Calculated properties

Task: estimate the DFT-r2SCAN result for hexagonal ScAlO₃ (scandium orthoaluminate) (space group #194).
Answer: unit-cell volume 103.5 Å³ and number of formula units Z 2

Task: estimate the DFT-r2SCAN result for stannite Cu2HgGeTe4 (space group I-42m).
Answer: unit cell volume (Z = 2) 458.9 Å³

Q: What does DFT-r2SCAN give for monoclinic CaBiReO₆ (space group #4)?
A: The unit cell volume (18 atoms) is 274.1 Å³ and the volume per atom is 15.23 Å³.

Q: What does PET-OMat-S (machine-learned potential) give for VMo2S4 (space group C2/m)?
A: The unit-cell volume is 225.8 Å³ and the number of formula units Z is 2.

Q: What does optPBE-vdW give for Mg2InHf3Ir6 (space group Immm)?
A: The unit cell volume is 402.3 Å³ and the number of formula units Z is 2.

Task: estimate the HISS result for tetragonal AuIn₃As₂Te₂ (space group #115).
Answer: conventional cell volume 241.7 Å³ and number of atoms in the cell 8

Task: estimate the DFT-PBEsol result for orthorhombic ZrTaNiSi₃ (space group #38).
Answer: volume of the unit cell (Z = 2) 182.1 Å³ and volume per atom 15.18 Å³

Task: estimate the DFT-r2SCAN result for TaNi3 (space group P63/mmc).
Answer: cell volume V 95.83 Å³ and number of atoms in the cell 8

Task: estimate the SevenNet-l3i5 (machine-learned potential) result for trigonal PbHgSe₂ (space group #156).
Answer: volume of the unit cell (Z = 1) 141.7 Å³ and volume per atom 35.42 Å³

Task: estimate the r2SCAN+rVV10 result for hexagonal ZnTe (zinc telluride) (space group #186).
Answer: cell volume V 225.8 Å³ and number of formula units Z 4

Q: What does r2SCAN+SOC give for tetragonal Li₂CaTiO₄ (space group #121)?
A: The unit cell volume is 177.6 Å³ and the number of formula units Z is 2.

Q: What does DFT-r2SCAN give for orthorhombic ZnTiO₃ (zinc metatitanate) (space group #74)?
A: The conventional cell volume is 888.0 Å³, the number of formula units Z is 16 and the volume per atom is 11.10 Å³.

Q: What does rev-vdW-DF2 give for orthorhombic TaNb₂C₃ (space group #71)?
A: The conventional cell volume is 134.8 Å³ and the number of formula units Z is 2.

Q: What does SevenNet-0 (machine-learned potential) give for cubic Ag₇Cu (space group #225)?
A: The unit cell volume (32 atoms) is 556.3 Å³.

Q: What does r2SCAN+rVV10 give for monoclinic SnMoSe₄ (space group #10)?
A: The unit cell volume is 142.6 Å³ and the number of atoms in the cell is 6.

Task: estimate the r2SCAN+rVV10 result for monoclinic PuI₂Cl₆ (space group #15).
Answer: conventional cell volume 1224 Å³ and number of atoms in the cell 36

Task: estimate the DFT-HSE06 result for NaZnSeH (space group R-3m).
Answer: unit cell volume (hexagonal axes) 448.4 Å³, number of formula units Z 6 and volume per atom 18.68 Å³

Task: estimate the DFT (LDA) result for rock-salt yttrium monoselenide (space group #225).
Answer: unit-cell volume (8 atoms) 179.0 Å³ and volume per atom 22.38 Å³

Task: estimate the PET-OMat-S (machine-learned potential) result for CSi3 (space group P3m1).
Answer: unit-cell volume (Z = 1) 59.02 Å³

Q: What does DFT-r2SCAN give for triclinic BaPbHf₂(BO₃)₄ (space group #2)?
A: The volume of the conventional unit cell (20 atoms) is 253.6 Å³ and the volume per atom is 12.68 Å³.

Q: What does DFT-r2SCAN give for WC-type zirconium monotelluride?
A: The unit cell volume (Z = 1) is 48.52 Å³ and the volume per atom is 24.26 Å³.

Q: What does r2SCAN+rVV10 give for tetragonal Sn (elemental tin) (space group #96)?
A: The unit cell volume is 363.2 Å³ and the number of atoms in the cell is 12.

Q: What does MS1 give for tetragonal AgHg₂GaS₄ (space group #121)?
A: The unit cell volume (16 atoms) is 383.2 Å³ and the volume per atom is 23.95 Å³.

Task: estimate the DFT-PBE result for orthorhombic ZnPdO₂ (space group #53).
Answer: cell volume (Z = 2) 100.6 Å³